Simulation summary

- C₁₆H₁₈O₃ (P2₁, monoclinic): r²SCAN+rVV10 unit-cell volume 596.4 Å³, number of formula units Z 2, volume per atom 8.060 Å³